Simulation summary

[DFT-r2SCAN] Cu5Fe3Cr2S10 (P1): unit cell volume (Z = 1) = 350.8 Å³